DFT results

Calculations on barium strontium ruthenium oxide (Ba2SrRu3O9) (R-3m) with r2SCAN yield a unit cell volume (hexagonal axes) of 604.5 Å³, a number of atoms in the cell of 45 and a volume per atom of 13.43 Å³.
With r2SCAN, we obtain for body-centered cubic cadmium a unit cell volume of 44.16 Å³, a number of atoms in the cell of 2 and a volume per atom of 22.08 Å³.
With r2SCAN, we obtain for LiAg2PSe4 (I-42m) a unit cell volume (16 atoms) of 396.4 Å³.
With r2SCAN, we obtain for CuNaSeSnTe (Pnma) a unit cell volume (20 atoms) of 510.8 Å³.
With HSE06, we obtain for MoCo4Rh2Ga intermetallic (P4/mmm) a unit cell volume of 95.37 Å³ and a number of atoms in the cell of 8.
With r2SCAN, we obtain for MgZn3Ga2P2N8 (P1) a unit cell volume (16 atoms) of 171.2 Å³.
With HSE06, we obtain for Pd3Ag intermetallic (R-3m) a unit cell volume (hexagonal axes) of 186.2 Å³ and a number of atoms in the cell of 12.
Calculations on tungsten gallium aluminum germanide (W3GaAl3Ge2) (C2) with PET-OMat-S (machine-learned potential) yield a unit cell volume of 275.7 Å³, a number of atoms in the cell of 18 and a volume per atom of 15.31 Å³.
Calculations on HfNCl (Pmmn) with r²SCAN+D4 yield a unit cell volume (6 atoms) of 117.3 Å³.
Calculations on CrO2F2 (P21/c) with r²SCAN+rVV10 yield a unit cell volume (20 atoms) of 244.4 Å³.
Calculations on NiAgCu5 intermetallic (R3m) with PBEsol yield a unit cell volume (hexagonal axes, 21 atoms) of 252.7 Å³.
With r²SCAN+U, we obtain for actinium iron aluminum oxide (Ac2FeAlO6) (P4/nbm) a unit cell volume (Z = 4) of 484.0 Å³.
Calculations on tungsten molybdenum titanium silicide (W2MoTiSi5) (Cm) with LAK yield a unit cell volume (Z = 2) of 254.9 Å³ and a volume per atom of 14.16 Å³.
With HSE06, we obtain for hafnium scandium titanium antimonide (Hf3ScTi4Sb4) (I4mm) a unit cell volume (Z = 2) of 482.3 Å³.
With SevenNet-0 (machine-learned potential), we obtain for ScCu4Sn (F-43m) a unit cell volume of 359.1 Å³ and a number of formula units Z of 4.
Calculations on AlP3Si (Pnma) with r2SCAN yield a unit cell volume of 355.8 Å³ and a number of formula units Z of 4.
With r2SCAN, we obtain for FeVMoO7 (R3) a unit cell volume (hexagonal axes, 30 atoms) of 521.7 Å³ and a volume per atom of 17.39 Å³.
Calculations on niobium tungsten carbide (NbWC2) (P-6m2) with r2SCAN yield a unit cell volume (Z = 2) of 87.70 Å³ and a volume per atom of 10.96 Å³.
With MACE-MPA-0 (machine-learned potential), we obtain for Ca2Zn3In (Cm) a unit cell volume (12 atoms) of 274.2 Å³ and a volume per atom of 22.85 Å³.
Calculations on aluminum indium gallium sulfide (AlInGa2S6) (R3) with PET-OMat-S (machine-learned potential) yield a unit cell volume (hexagonal axes) of 584.0 Å³ and a number of formula units Z of 3.
Calculations on barium scandium oxide (Ba2Sc2O5) (P4/mmm) with r2SCAN yield a unit cell volume of 141.9 Å³ and a number of atoms in the cell of 9.
Calculations on MgTa4Pt5 intermetallic (P4/mmm) with r2SCAN yield a unit cell volume (Z = 1) of 160.0 Å³.
With BEEF-vdW, we obtain for CrS (P63/mmc) a unit cell volume of 59.09 Å³ and a number of atoms in the cell of 4.
With HSE06, we obtain for ordered HfZr0.5Ti0.5N (Amm2) a unit cell volume (12 atoms) of 176.3 Å³.
With r2SCAN, we obtain for strontium lead platinum oxide (Sr2PbPtO6) (P2_1/c) a unit cell volume of 272.6 Å³, a number of formula units Z of 2 and a volume per atom of 13.63 Å³.
With PET-OMat-S (machine-learned potential), we obtain for NiRhPdGa intermetallic (F-43m) a unit cell volume of 217.0 Å³ and a number of formula units Z of 4.
Calculations on K2O7Se2 (C2/c) with r2SCAN yield a unit cell volume (Z = 4) of 723.4 Å³ and a volume per atom of 16.44 Å³.
Calculations on defect stannite ZnGa2Se4 (I-42m) with MACE-MPA-0 (machine-learned potential) yield a unit cell volume (Z = 2) of 352.2 Å³ and a volume per atom of 25.16 Å³.
With r2SCAN, we obtain for ZrNbCo intermetallic (Imma) a unit cell volume (Z = 4) of 204.1 Å³ and a volume per atom of 17.01 Å³.
With r2SCAN, we obtain for tantalum niobium carbide (Ta2Nb4C3) (P-3m1) a unit cell volume of 126.1 Å³ and a number of atoms in the cell of 9.
Calculations on Sr2Co(SeO3)3 (P-1) with r²SCAN+U yield a unit cell volume of 454.8 Å³ and a number of atoms in the cell of 30.
Calculations on cadmium sulfide (P3_121) with r2SCAN yield a unit cell volume of 135.6 Å³, a number of formula units Z of 3 and a volume per atom of 22.59 Å³.